First-principles data

[r2SCAN+rVV10] tetragonal CdZnSe2 (cadmium zinc selenide) (space group I-42d, tetragonal): mean on-site interatomic force constant (IFC) for Cd = 92 N/m, mean on-site interatomic force constant (IFC) for Zn = 98 N/m, mean on-site interatomic force constant (IFC) for Se = 131 N/m
[r²SCAN] CaFe2O4-type SrIn2O4(1 0 0) surface: surface formation energy = 1.21 J/m^2
[mBEEF] tetragonal intermetallic Ti7Au (space group P4/mmm, tetragonal): formation energy per atom = -0.13 eV/atom
[r²SCAN] monoclinic CaLaFeCrO6 (space group Pc, monoclinic): bulk modulus B = 184 GPa
[r²SCAN] K2TiSi3O9 (space group R3) (remark: signs depend on the cell's orientation): piezoelectric stress coefficient e11 = -0.36 C/m2, piezoelectric stress coefficient e14 = -0.03 C/m2, piezoelectric stress coefficient e15 = 0.25 C/m2, piezoelectric stress coefficient e22 = -0.10 C/m2, piezoelectric stress coefficient e31 = 0.43 C/m2, piezoelectric stress coefficient e33 = -0.47 C/m2
[r²SCAN] monoclinic intermetallic Sc2Pd2Ga3 (space group C2/m, monoclinic): average Bader volume per Sc atom = 11.8 Å^3, average Bader volume per Pd atom = 22.2 Å^3, average Bader volume per Ga atom = 17.3 Å^3
[r²SCAN] inverse spinel Mg2SnO4 (space group Imma, orthorhombic): E_hull = 10 meV atom⁻¹, E_coh per atom = 5.08 eV/atom, volumetric mass density = 4.76 g cm⁻³, energy of formation including the spin-orbit interaction = -2.498 eV/atom [observed: Mg2SnO4 (Fd-3m): density 4.74 g/cm³]
[r²SCAN] orthorhombic Nb12Sn3Ge (niobium tin germanide) (space group Pmmm, orthorhombic): colour parameter L* = 79, CIELAB a* = 0.00, b* coordinate in CIELAB colour space = 2, C* (CIELAB color) = 2
[PET-OMAD-S (machine-learned potential)] MgCd2ZnTeS3 (space group Cm): Hill-averaged shear modulus G_H = 18.23 GPa, Hill Young's modulus E_H = 49.28 GPa, ω_max(Γ) of the simulation cell = 324.2 cm-1, excess enthalpy over a mechanical mixture of P-42m MgCd2ZnTe4 and P-42m MgCd2ZnS4 = 34.42 meV atom⁻¹, VRH Poisson's ratio = 0.352, polycrystalline P-wave velocity = 4.210 km/s
[r²SCAN] tetragonal Pd5InAs (palladium indium arsenide) (space group P4/mmm, tetragonal): formation energy per atom = -0.53 eV/atom
[HSE06] cubic Cs2CaGeBr6 (space group Fm-3m, cubic): calculated E_g^dir = 4.05 eV, calculated E_g^SOC = 4.01 eV
[r2SCAN+rVV10] tetragonal LaThSb2Te2 (space group P4/nmm, tetragonal): volumetric mass density = 7.89 g cm⁻³, E_coh per atom = 4.93 eV/atom, electronic DOS g(E_F) = 0.238 per eV per atom
[r²SCAN] cubic HfS2 (hafnium sulfide) (space group Fd-3m, cubic), evaluated at temperature T = 600 K: median mean free path of heat-carrying phonons = 36 nm, median v_g (heat carriers) = 2.0 km/s, median lifetime of the phonons responsible for heat conduction = 16 ps
[r2SCAN+rVV10] tetragonal CaSnS2F (space group P4/nmm, tetragonal), evaluated at temperature T = 300 K (remark: metallic, and in good metals electrons carry most of the heat; the lattice part leaves out scattering by electrons, so may be too high): κ_ph = 4.3 W m-1 K-1, isotopically pure lattice thermal conductivity = 4.4 W m-1 K-1, κ_ph with boundary scattering for 100 nm grains = 3.5 W m-1 K-1, lattice contribution to the thermal diffusivity = 2.3 mm²/s, volumetric heat capacity at constant volume = 1.91 MJ/(m³ K), heat-capacity-weighted anharmonic linewidth (% of frequency) = 2.4
[r2SCAN+rVV10] tetragonal ScAlP2 (scandium aluminum phosphide) (space group I41/amd, tetragonal): formation energy per atom = -0.96 eV/atom
[r²SCAN] monoclinic Ag7NbS6 (silver niobium sulfide) (space group Pc, monoclinic): stiffness coefficient c46 = -2.9 GPa
[r²SCAN] ZrRu2RhB (space group P4/mmm): absorptive part of the interband relative permittivity at 3 eV = 39, absorptive part of the interband relative permittivity at 5 eV = 11
[r2SCAN shifted to the HSE06 gap] orthorhombic RbBeCrS3 (rubidium beryllium chromium sulfide) (space group Cmcm, orthorhombic): calculated absorption onset energy minus bandgap = 0.08 eV, threshold energy for direct absorption of 10 per micrometer = 2.53 eV, optical absorption coefficient for vertical transitions at a wavelength of 589 nm = 0.00 per μm, theoretical maximum power conversion efficiency of a 0.5 μm thick solar cell from direct absorption = 13.4 %
[r2SCAN+U] MgMnGe2O6 (space group C2/c), at 300 K: phonon frequency below which 50% of the heat is carried = 69 cm-1, phonon frequency below which 90% of the heat is carried = 204 cm-1
[r²SCAN] scheelite-type BaMoO4 (space group I41/a): calculated E_gap = 4.49 eV [observed: optical gap 4.47 eV (scheelite, powder, ball-milled 30 min at 850 rpm, crystallite size 27 nm, UV-Vis absorption)]
[PET-MAD-S 1.6+D3(BJ) (machine-learned potential)] rhombohedral SiP (space group R-3m, rhombohedral), 2D slab, 3-layer-thick film: cleavage energy = 0.30 J/m^2
[r²SCAN] tetragonal UCoP2 (uranium cobalt phosphide) (space group P4/nmm, tetragonal): real permittivity ε′ at 633 nm = 3.5, optical dielectric constant (imaginary part, 633 nm) = 20
[r²SCAN] tetragonal intermetallic Hf2FeRh (space group P4/mmm, tetragonal): absorptive part of the interband relative permittivity at 0.5 eV = 54, absorptive part of the interband relative permittivity at 0.75 eV = 42, absorptive part of the interband relative permittivity at 1 eV = 26, absorptive part of the interband relative permittivity at 1.25 eV = 20, absorptive part of the interband relative permittivity at 1.5 eV = 16, absorptive part of the interband relative permittivity at 2 eV = 16
[r2SCAN with spin–orbit coupling] Sb2S3 (space group C2/m), electrons: 600 K Seebeck coefficient when doped to 1e+18 carriers per cubic centimeter = -527 μV/K, 600 K Seebeck coefficient when doped to 1e+19 carriers per cubic centimeter = -335 μV/K, 600 K Seebeck coefficient when doped to 1e+20 carriers per cubic centimeter = -166 μV/K, 600 K Seebeck coefficient when doped to 1e+21 carriers per cubic centimeter = -44 μV/K
[r²SCAN] monoclinic CuFeSe4 (copper iron selenide) (space group P2/m, monoclinic): site-resolved magnetic moment (Cu) = -0.08 Bohr magnetons, site-resolved magnetic moment (Fe) = 3.07 Bohr magnetons
[r2SCAN+rVV10] cubic Cd4Te3Se(2 1 0) surface (space group P-43m, cubic), top layer half a layer of TeSe, then Cd, from the bulk band edges: surface ionization potential = 5.98 eV
[r2SCAN+U] monoclinic BaNiNpO6 (barium nickel neptunium oxide) (space group C2, monoclinic), evaluated at temperature T = 300 K: phonon frequency at 50% of cumulative κ_lat (grain size 100 nm) = 54 cm-1, phonon frequency at 90% of cumulative κ_lat (grain size 100 nm) = 253 cm-1
[r²SCAN] rhombohedral intermetallic Ti2V2W3 (space group R-3m, rhombohedral): absorptive part of the interband relative permittivity at 3 eV = 19, absorptive part of the interband relative permittivity at 5 eV = 17
[r²SCAN] orthorhombic URuB4 (uranium ruthenium boride) (space group Cmmm, orthorhombic): uranium 6d occupation number per atom = 2.6, normalized first moment of the occupied U 6d projected density of states about E_F = -4.65 eV, uranium 5f occupation number per atom = 2.8, normalized first moment of the occupied U 5f projected density of states about E_F = -1.05 eV, ruthenium 4d occupation number per atom = 6.9, normalized first moment of the occupied Ru 4d projected density of states about E_F = -3.54 eV
[HSE06] rhombohedral Cd2Zn3S2Se3 (space group R3m, rhombohedral), under biaxial strain of +1% in the (11-20) plane: lowest zone-center optical phonon frequency (negative if imaginary) = 31.88 cm-1
[r²SCAN] rhombohedral Sr2CuO2Cl (space group R-3m, rhombohedral): average Bader volume per Sr atom = 18.5 Å^3, average Bader volume per Cu atom = 23.7 Å^3, average Bader volume per O atom = 17.4 Å^3, average Bader volume per Cl atom = 32.0 Å^3
[r2SCAN+rVV10] hexagonal Y6NiSb2 (yttrium nickel antimonide) (space group P-62m, hexagonal): formation energy per atom = -0.75 eV/atom